Computed values

According to PBEsol+DMFT, Ti₃CN₂ (space group I4/mmm) has an electronic specific-heat coefficient γ of 5.544 mJ/(mol K²). At the r2SCAN level, Y11Cu4Al9 (space group Cmmm) shows an energy above the ground-state hull of 28 meV/atom, a cohesive energy of the solid of 4.30 eV per atom, a Fermi-level density of states of 0.62 per eV per atom, a γ_bare of 35.3 mJ/(mol K²) and a D_calc of 4.63 g/cc. According to r2SCAN, La₂Ni₄Zn₅ (space group Fmmm) has an energy above the ground-state hull of 51 meV/atom, a cohesive energy of the solid of 3.40 eV per atom, a Fermi-level density of states of 0.51 per eV per atom, a γ_bare of 13.1 mJ/(mol K²) and a D_calc of 7.56 g/cc. At the r2SCAN level, Cu₂InTeS₂ (space group Cc) shows an energy above the ground-state hull of 31 meV/atom, a cohesive energy of the solid of 3.49 eV per atom, a Fermi-level density of states of 0.50 per eV per atom, a γ_bare of 7.14 mJ/(mol K²), a D_calc of 5.36 g/cc and a formation energy with SOC of -0.425 eV per atom. At the r2SCAN level, Mg₂Au₂Zn (space group Immm) shows an energy above the ground-state hull of 60 meV/atom, a cohesive energy of the solid of 2.78 eV per atom, a Fermi-level density of states of 0.33 per eV per atom, a γ_bare of 3.95 mJ/(mol K²), a D_calc of 9.12 g/cc and a formation energy with SOC of -0.456 eV per atom. According to r2SCAN+rVV10, a-Ge₀.₄₃S₀.₃₆Si₀.₂₁ (remark: a learned potential made the glass) has a phonon entropy Sph (T = 300 K) of 3.51 k_B per atom and a zero-point energy of 43.7 meV/atom. At the PBEsol level, CaAuP (space group P6₃/mmc) shows a lowest zone-center optical phonon frequency (negative if imaginary) of 58.77 1/cm, a linear CTE α_avg (300 K) of 14.15 ppm/K, a CTE perpendicular to c at room temperature of 10.49 ppm/K, a linear expansion coefficient α∥c at room temperature of 21.46 ppm/K, a heat-capacity-weighted average of the mode Grüneisen parameters at room temperature of 1.575 and a Cp at room temperature of 71.73 J/(mol K). At the r2SCAN level, Au₆GaSn (space group R3̄) shows an energy above the ground-state hull of 70 meV/atom, a cohesive energy of the solid of 3.35 eV per atom, a Fermi-level density of states of 0.22 per eV per atom, a γ_bare of 4.08 mJ/(mol K²), a D_calc of 15.23 g/cc and a formation energy with SOC of -0.020 eV per atom. At the r2SCAN level, Ca3CuGa3 (space group C2/m) shows an energy above the ground-state hull of 20 meV/atom, a cohesive energy of the solid of 3.12 eV per atom, a Fermi-level density of states of 0.64 per eV per atom, a γ_bare of 10.57 mJ/(mol K²) and a D_calc of 4.00 g/cc. According to r2SCAN, BaTiCuAs₂ (space group I4̄m2) has an energy above the ground-state hull of 0.0 meV/atom, a cohesive energy of the solid of 4.24 eV per atom, a Fermi-level density of states of 0.59 per eV per atom, a γ_bare of 7.00 mJ/(mol K²) and a D_calc of 5.86 g/cc. According to r2SCAN, HfZr3P4 (space group P3m1) has an energy above the ground-state hull of 1 meV/atom, a cohesive energy of the solid of 6.15 eV per atom, a Fermi-level density of states of 0.30 per eV per atom, a γ_bare of 5.60 mJ/(mol K²), a D_calc of 6.45 g/cc and a formation energy with SOC of -1.528 eV per atom. According to r2SCAN, HoCo₂In (space group Pmma) has an energy above the ground-state hull of 4 meV/atom, a Fermi-level density of states of 0.54 per eV per atom, a γ_bare of 5.04 mJ/(mol K²), a D_calc of 9.25 g/cc and a total magnetic moment without the 4f contribution of 0.00 μB per formula unit. According to r2SCAN, LaY2PuS4 (space group P2/m) has an energy above the ground-state hull of 5 meV/atom, a cohesive energy of the solid of 5.70 eV per atom, a Fermi-level density of states of 0.58 per eV per atom, a γ_bare of 10.96 mJ/(mol K²), a D_calc of 6.33 g/cc and a formation energy with SOC of -2.278 eV per atom. According to r2SCAN, BaCu₂Se₃ (space group P2₁/m) has an energy above the ground-state hull of 50 meV/atom, a cohesive energy of the solid of 3.79 eV per atom, a Fermi-level density of states of 0.25 per eV per atom, a γ_bare of 3.48 mJ/(mol K²) and a D_calc of 5.83 g/cc. At the r2SCAN+U+rVV10 level, GaVI₄ (space group P2/m) shows an energy above the ground-state hull of 68 meV/atom, a Fermi-level density of states of 0.24 per eV per atom, a γ_bare of 3.42 mJ/(mol K²), a D_calc of 5.21 g/cc and a formation energy with SOC of -0.554 eV per atom. At the r2SCAN level, Sc₄Cu₂ZnGa (space group R3̄m) shows an energy above the ground-state hull of 10 meV/atom, a cohesive energy of the solid of 3.93 eV per atom, a Fermi-level density of states of 0.63 per eV per atom, a γ_bare of 11.84 mJ/(mol K²) and a D_calc of 5.15 g/cc.